First-principles data

Calculations on a (001) slab of BaNbF7 (barium niobium fluoride) (space group P21/m) (outermost layer F, subsurface F) with r2SCAN yield a specific surface energy of 0.39 J/m².
Calculations on a (112) slab of Sr2Ni4InSb3 (strontium nickel indium antimonide) (space group P-4m2) (outermost layer NiSb, subsurface Sr2Ni2InSb) with r2SCAN yield a specific surface energy of 0.83 J/m².
Calculations on a (021) slab of CoNi2Si3 (cobalt nickel silicide) (space group Cmmm) with r2SCAN yield a specific surface energy of 1.95 J/m².
Calculations on the (114) surface of Ta2V3Si3 (space group I4cm) with r2SCAN yield a specific surface energy of 2.72 J/m².
With LDA, we obtain for the (010) surface of K2HgTe2 (space group C2/m) (10.6 Å film) (remark: doubtful: it includes the strain energy of another functional's geometry) a specific surface energy of 0.16 J/m².
Calculations on a (10-10) slab of Mo2PtC (molybdenum platinum carbide) (space group P-3m1) (7.5 Å film) with HSE06 (remark: doubtful: it includes the strain energy of another functional's geometry) yield a specific surface energy of 2.24 J/m².
Calculations on a C3CoN3Sr3(0001) slab (space group P63/m) (outermost layer C3CoN3Sr3, subsurface C3CoN3Sr3) with r2SCAN yield a specific surface energy of 0.71 J/m².
Calculations on a Cd4SeTe3(230) slab (space group Pmn21) with r²SCAN+rVV10 yield a specific surface energy of 0.35 J/m².
With PBEsol, we obtain for the (101) surface of Pd5Cu4 (space group I4/mmm) (10.1 Å film) a specific surface energy of 1.90 J/m².
With r2SCAN, we obtain for a (10-10) slab of TaNbC2 (tantalum niobium carbide) (space group P63/mmc) a specific surface energy of 2.21 J/m².
With r2SCAN, we obtain for the (11-1) surface of Ca2HfO4 (space group C2/m) a specific surface energy of 0.67 J/m².
With r2SCAN, we obtain for a (0001) slab of Nb-Pd compound Nb13Pd3 (space group R-3m) a specific surface energy of 2.45 J/m².
With r2SCAN, we obtain for a (02-21) slab of Zr-V-Al compound Zr2VAl3 (space group R-3m) a specific surface energy of 1.93 J/m².
With r2SCAN, we obtain for a (40-1) slab of InGaAl2O6 (indium gallium aluminum oxide) (space group Cm) a specific surface energy of 1.10 J/m².
Calculations on the (010) surface of Co3In2Sn2 (space group Immm) with r2SCAN yield a specific surface energy of 0.97 J/m².
Calculations on an Ag2O6PV(201) slab (space group C2/m) (outermost layer 2 Ag, subsurface O) with r2SCAN yield a specific surface energy of 0.30 J/m².